First-principles data

| Formula | Space group | Case | Functional | Remark | Result |
|---|---|---|---|---|---|
| CsTmO2 | R-3m | - | r²SCAN | - | density of states within about 0.4 eV of the Fermi level 0.714 states/eV per atom; spin polarisation near the Fermi level -100 %; largest spin moment on one atom 1.923 μB |
| C14H10O2N2Cl2 | P-1 | - | r2SCAN+rVV10 | - | field gradient Vzz (O) -14.8 ×10²¹ V/m²; field gradient's asymmetry (O) 0.42; quadrupole coupling size (O) 9.13 MHz; highest NQR line (O) 2.65 MHz; field gradient Vzz (N) -9.19 ×10²¹ V/m²; field gradient's asymmetry (N) 0.94 |
| CdFeC2O6 | R-3 | spin-restricted | GGA-PBEsol | - | volume 10 Å³/atom |
| fluorite-type NiSi2 | - | +1% uniaxial strain parallel to [110] | HSE | - | density of states within about 0.2 eV of the Fermi level 0.239 states/eV per atom; mean Fermi velocity 7.475 10⁵ m/s; energy relative to the unstrained cell 0.071 meV/atom; uniaxial stress, positive in tension 0.658 GPa |
| CsBiGeTe3 | P2_1/m | - | r2SCAN shifted to the HSE06 gap with spin–orbit coupling | - | refractive index at 589 nm (along b) 3.81; refractive index at 589 nm (at 24° from a) 3.66; refractive index at 589 nm (at 47° from c) 4.23 |
| MoRh6Zn5 | Cmmm | - | r²SCAN | - | mean interband ε2 from 800 to 2500 nm 38 |
| C2H3InO5 | I-42d | - | r2SCAN and r2SCAN+rVV10 | signs depend on the cell's orientation | electrons' part of the Pockels coefficient (r41) -0.06 pm/V; electrons' part of the Pockels coefficient (r63) -0.06 pm/V |
| Cu2HgGeSeS3 | Cm | substitutional F on the S site (F_S), 4b position, fractional coordinates 0.35, 0.28, 0.22 | r2SCAN with HSE06 band edges | - | transition level above valence band (+1/0) 0.94 eV; transition level below conduction band (+1/0) 0.01 eV |